DFT results

Task: estimate the DD-RSH-CAM result for the point defect S<sub>O</sub> in t-zirconia (remark: further charges may be stable).
Answer: (+2/0) CTL above the VBM 3.19 eV and (+2/0) CTL below the CBM 3.46 eV

Q: What does r²SCAN with HSE06 band edges give for the point defect Eu<sub>Cu</sub> in Cu<sub>2</sub>TiTe<sub>3</sub> (C2/m, #12) (crystallographic site 4i, (x, y, z) = (0.29, 0, 0.57)) (remark: further charges may be stable)?
A: The (+1/0) CTL above the VBM is 0.38 eV and the donor ionization energy (+1/0) is 0.02 eV.

Task: estimate the DD-RSH-CAM result for the point defect H<sub>i</sub> in layered perovskite lanthanum dititanate (P2<sub>1</sub>, #4).
Answer: (+1/0) CTL above the VBM 4.38 eV, donor ionization energy (+1/0) 1.37 eV and acceptor ionization energy (0/-1) 5.29 eV

Q: What does r²SCAN+rVV10 with HSE06 band edges give for Al on Mg's site in Mg3Sb2 (P-3m1) (site 2d at 1/3 2/3 0.37)?
A: The (+1/0) CTL above the VBM is 0.62 eV and the donor ionization energy (+1/0) is 0.00 eV.

Q: What does r²SCAN with HSE06 band edges give for the point defect v<sub>Si</sub> in Li<sub>4</sub>Ca<sub>2</sub>MgSi<sub>2</sub>N<sub>6</sub> (C2/m, #12)?
A: The (+2/+1) CTL above the VBM is 1.82 eV, the (+2/+1) CTL below the CBM is 2.77 eV, the (-3/-4) CTL above the VBM is 2.87 eV and the (-3/-4) CTL below the CBM is 1.72 eV.

Task: estimate the r²SCAN+rVV10 with HSE06 band edges result for interstitial Ga in wurtzite GaSb (P63mc) (remark: further charges may be stable).
Answer: (+1/0) CTL above the VBM 0.73 eV and donor ionization energy (+1/0) 0.01 eV

Task: estimate the DD-RSH-CAM result for the point defect Cl<sub>Se</sub> in Ba<sub>2</sub>B<sub>4</sub>Se<sub>13</sub> (P2<sub>1</sub>/c, #14) (crystallographic site 4e, x/a = 0.46, y/b = 0.23, z/c = 0.94).
Answer: (+1/0) CTL above the VBM 1.08 eV, donor ionization energy (+1/0) 1.63 eV, acceptor ionization energy (0/-1) 1.22 eV and (0/-1) CTL below the CBM 1.49 eV

Task: estimate the HSE06 result for a P<sub>Si</sub>-Y<sub>Hf</sub> pair in hafnon (hafnium silicate).
Answer: (+1/0) CTL above the VBM 0.01 eV, donor ionization energy (+1/0) 7.23 eV, (0/-2) CTL above the VBM 5.97 eV and (0/-2) CTL below the CBM 1.27 eV